With PBEsol on HSE06 bands, we obtain for p-type conduction in beta-NaFeO2-type MgSiN$_2$ a density of states mass of all valleys at 300 K of 3.0 m_e, an effective density of states at 300 K of 13 ×10¹⁹ per cm³, a modelled Seebeck coefficient at 1e18 per cm3 at 300 K of 590 μV/K, a modelled highest power factor at 300 K of 14 μW/(cm K²), an electronic permittivity of 3.90 and a static permittivity of 8.3.